Computed values

Calculations on δ-Ni<sub>5</sub>Ga<sub>3</sub> with r2SCAN yield a plasma energy of 4.1 eV, a root mean square Fermi speed of 0.40 ×10⁶ m/s, a coupling weighted logarithmic mean phonon energy of 18 meV, a coupling weighted root mean square phonon energy of 21 meV, a lambda times mean square phonon energy of 79 meV² and a phonon energy below which half of lambda lies of 19 meV.
With r2SCAN, we obtain for Y<sub>3</sub>Cu<sub>4</sub>Ge<sub>4</sub> (yttrium copper germanide) in Immm a plasma energy of 3.2 eV, a root mean square Fermi speed of 0.61 ×10⁶ m/s, a states of both spins at Fermi level of 0.19 per eV per atom, an electron phonon coupling lambda of 0.18, a transport electron phonon coupling of 0.18 and a phonon energy below which half of the transport coupling lies of 17 meV.
With r2SCAN, we obtain for YPdGa2 in Cmcm a plasma energy (a) of 4.6 eV, a plasma energy (b) of 4.3 eV and a plasma energy (c) of 4.4 eV.
With PBEsol with spin–orbit coupling, we obtain for CrSi2-type HfSn<sub>2</sub> a plasma energy of 4.5 eV, a root mean square Fermi speed of 0.64 ×10⁶ m/s, a coupling weighted logarithmic mean phonon energy of 12 meV, a coupling weighted root mean square phonon energy of 14 meV, a lambda times mean square phonon energy of 63 meV² and a phonon energy below which half of lambda lies of 12 meV.
Calculations on In<sub>4</sub>Sb<sub>3</sub>Se in I-42m with PBEsol with spin–orbit coupling yield a plasma energy (a) of 3.1 eV and a plasma energy (c) of 2.5 eV.
With r2SCAN, we obtain for intermetallic ScAg<sub>4</sub> in I4/m a plasma energy (a) of 4.4 eV and a plasma energy (c) of 4.5 eV.
Calculations on Pd<sub>5</sub>AlSi (palladium aluminum silicide) in P4/mmm with r2SCAN yield a plasma energy (a) of 5.0 eV and a plasma energy (c) of 5.6 eV.
With r2SCAN, we obtain for Zr<sub>3</sub>O (zirconium oxide) in R32 a plasma energy of 1.7 eV, a root mean square Fermi speed of 0.24 ×10⁶ m/s, a coupling weighted logarithmic mean phonon energy of 18 meV, a coupling weighted root mean square phonon energy of 22 meV, a lambda times mean square phonon energy of 120 meV² and a phonon energy below which half of lambda lies of 18 meV.
With r2SCAN, we obtain for A15 Zr<sub>3</sub>Hg a plasma energy of 3.6 eV, a root mean square Fermi speed of 0.38 ×10⁶ m/s, a states of both spins at Fermi level of 0.72 per eV per atom, an electron phonon coupling lambda of 0.33, a transport electron phonon coupling of 0.31 and a phonon energy below which half of the transport coupling lies of 16 meV.
With PBEsol, we obtain for Zr<sub>2</sub>S (zirconium sulfide) in Pnnm a plasma energy of 1.9 eV, a root mean square Fermi speed of 0.20 ×10⁶ m/s, a states of both spins at Fermi level of 0.60 per eV per atom, an electron phonon coupling lambda of 0.39, a transport electron phonon coupling of 0.40 and a phonon energy below which half of the transport coupling lies of 19 meV.
Calculations on D022 HfGa<sub>3</sub> with PBEsol with spin–orbit coupling yield a plasma energy of 5.3 eV, a root mean square Fermi speed of 0.85 ×10⁶ m/s, a states of both spins at Fermi level of 0.25 per eV per atom, an electron phonon coupling lambda of 0.27, a transport electron phonon coupling of 0.28 and a phonon energy below which half of the transport coupling lies of 15 meV.
With r2SCAN, we obtain for Sc<sub>3</sub>Sb<sub>2</sub>Te in P6<sub>3</sub>/mmc a plasma energy of 2.7 eV, a root mean square Fermi speed of 0.46 ×10⁶ m/s, a coupling weighted logarithmic mean phonon energy of 18 meV, a coupling weighted root mean square phonon energy of 21 meV, a lambda times mean square phonon energy of 64 meV² and a phonon energy below which half of lambda lies of 23 meV.
Calculations on Ti<sub>4</sub>C<sub>3</sub> (titanium carbide) in C2/m with r2SCAN yield a plasma energy of 3.2 eV, a root mean square Fermi speed of 0.36 ×10⁶ m/s, a states of both spins at Fermi level of 0.36 per eV per atom, an electron phonon coupling lambda of 0.34, a transport electron phonon coupling of 0.34 and a phonon energy below which half of the transport coupling lies of 38 meV.
With r2SCAN, we obtain for gamma-Cu<sub>5</sub>Zn<sub>8</sub> a plasma energy of 6.1 eV, a root mean square Fermi speed of 1.14 ×10⁶ m/s, a coupling weighted logarithmic mean phonon energy of 13 meV, a coupling weighted root mean square phonon energy of 16 meV, a lambda times mean square phonon energy of 51 meV² and a phonon energy below which half of lambda lies of 13 meV.
With r2SCAN, we obtain for Pd<sub>8</sub>In<sub>2</sub>S (palladium indium sulfide) in P4/mmm a plasma energy of 3.0 eV, a root mean square Fermi speed of 0.43 ×10⁶ m/s, a states of both spins at Fermi level of 0.31 per eV per atom, an electron phonon coupling lambda of 0.23, a transport electron phonon coupling of 0.23 and a phonon energy below which half of the transport coupling lies of 14 meV.
With r2SCAN, we obtain for NbFeP in Pnma a plasma energy of 1.8 eV, a root mean square Fermi speed of 0.25 ×10⁶ m/s, a coupling weighted logarithmic mean phonon energy of 27 meV, a coupling weighted root mean square phonon energy of 32 meV, a lambda times mean square phonon energy of 140 meV² and a phonon energy below which half of lambda lies of 27 meV.
Calculations on Sc<sub>4</sub>GeTe<sub>3</sub> in Cmmm with PBEsol with spin–orbit coupling yield a plasma energy of 3.4 eV, a root mean square Fermi speed of 0.46 ×10⁶ m/s, a coupling weighted logarithmic mean phonon energy of 16 meV, a coupling weighted root mean square phonon energy of 20 meV, a lambda times mean square phonon energy of 110 meV² and a phonon energy below which half of lambda lies of 21 meV.
With r2SCAN, we obtain for intermetallic Pt<sub>2</sub>RhSn in P4/mmm a plasma energy of 3.4 eV, a root mean square Fermi speed of 0.32 ×10⁶ m/s, a states of both spins at Fermi level of 0.68 per eV per atom, an electron phonon coupling lambda of 0.40, a transport electron phonon coupling of 0.45 and a phonon energy below which half of the transport coupling lies of 12 meV.
Calculations on intermetallic LaRhIn<sub>5</sub> in P4/mmm with r2SCAN yield a plasma energy of 4.7 eV, a root mean square Fermi speed of 0.81 ×10⁶ m/s, a coupling weighted logarithmic mean phonon energy of 11 meV, a coupling weighted root mean square phonon energy of 13 meV, a lambda times mean square phonon energy of 45 meV² and a phonon energy below which half of lambda lies of 12 meV.
Calculations on intermetallic Y<sub>3</sub>Mg<sub>3</sub>Pt<sub>2</sub>Cu in P-62m with r2SCAN yield a plasma energy (a) of 3.0 eV and a plasma energy (c) of 5.0 eV.
With PBEsol with spin–orbit coupling, we obtain for Pd<sub>5</sub>SnSi (palladium tin silicide) in P4/mmm a plasma energy (a) of 3.2 eV and a plasma energy (c) of 3.5 eV.
Calculations on Nb<sub>6</sub>Ni<sub>16</sub>Ge<sub>7</sub> (niobium nickel germanide) in Fm-3m with r2SCAN yield a plasma energy of 1.9 eV, a root mean square Fermi speed of 0.16 ×10⁶ m/s, a coupling weighted logarithmic mean phonon energy of 18 meV, a coupling weighted root mean square phonon energy of 20 meV, a lambda times mean square phonon energy of 140 meV² and a phonon energy below which half of lambda lies of 18 meV.
Calculations on intermetallic SrMg in Pm-3m with r2SCAN yield a plasma energy of 4.7 eV, a root mean square Fermi speed of 0.60 ×10⁶ m/s, a states of both spins at Fermi level of 0.88 per eV per atom, an electron phonon coupling lambda of 0.32, a transport electron phonon coupling of 0.36 and a phonon energy below which half of the transport coupling lies of 16 meV.
Calculations on YNiGe (yttrium nickel germanide) in Pnma with r2SCAN yield a plasma energy of 3.6 eV, a root mean square Fermi speed of 0.40 ×10⁶ m/s, a states of both spins at Fermi level of 0.54 per eV per atom, an electron phonon coupling lambda of 0.43, a transport electron phonon coupling of 0.44 and a phonon energy below which half of the transport coupling lies of 15 meV.
Calculations on intermetallic Ca<sub>2</sub>MgPt<sub>2</sub> in Immm with r2SCAN yield a plasma energy of 5.0 eV, a root mean square Fermi speed of 0.71 ×10⁶ m/s, a states of both spins at Fermi level of 0.42 per eV per atom, an electron phonon coupling lambda of 0.22, a transport electron phonon coupling of 0.21 and a phonon energy below which half of the transport coupling lies of 12 meV.
With r2SCAN, we obtain for Sc<sub>2</sub>TiN<sub>3</sub> (scandium titanium nitride) in I4/mmm a plasma energy of 5.0 eV, a root mean square Fermi speed of 0.68 ×10⁶ m/s, a coupling weighted logarithmic mean phonon energy of 35 meV, a coupling weighted root mean square phonon energy of 44 meV, a lambda times mean square phonon energy of 840 meV² and a phonon energy below which half of lambda lies of 37 meV.
With r2SCAN, we obtain for NiAs-type IrSb a plasma energy of 6.7 eV, a root mean square Fermi speed of 0.87 ×10⁶ m/s, a coupling weighted logarithmic mean phonon energy of 8.0 meV, a coupling weighted root mean square phonon energy of 11 meV, a lambda times mean square phonon energy of 100 meV² and a phonon energy below which half of lambda lies of 6.9 meV.
Calculations on intermetallic Sc<sub>2</sub>Rh<sub>3</sub>In in P-3m1 with r2SCAN yield a plasma energy of 2.2 eV, a root mean square Fermi speed of 0.40 ×10⁶ m/s, a states of both spins at Fermi level of 0.18 per eV per atom, an electron phonon coupling lambda of 0.07, a transport electron phonon coupling of 0.07 and a phonon energy below which half of the transport coupling lies of 18 meV.
Calculations on FeCu2Al7 in P4/mnc with PBEsol yield a plasma energy (a) of 3.3 eV and a plasma energy (c) of 2.8 eV.
With PBEsol with spin–orbit coupling, we obtain for Hf<sub>2</sub>ZrC<sub>2</sub> (hafnium zirconium carbide) in R-3m a plasma energy of 3.3 eV, a root mean square Fermi speed of 0.41 ×10⁶ m/s, a coupling weighted logarithmic mean phonon energy of 20 meV, a coupling weighted root mean square phonon energy of 38 meV, a lambda times mean square phonon energy of 310 meV² and a phonon energy below which half of lambda lies of 18 meV.
Calculations on Zr<sub>3</sub>C<sub>2</sub>N in P-3m1 with r2SCAN yield a plasma energy of 5.2 eV, a root mean square Fermi speed of 0.88 ×10⁶ m/s, a states of both spins at Fermi level of 0.17 per eV per atom, an electron phonon coupling lambda of 0.31, a transport electron phonon coupling of 0.37 and a phonon energy below which half of the transport coupling lies of 50 meV.
With r2SCAN, we obtain for intermetallic Sr<sub>3</sub>Al<sub>2</sub>Sn<sub>2</sub> in Immm a plasma energy (a) of 2.8 eV, a plasma energy (b) of 2.7 eV and a plasma energy (c) of 0.91 eV.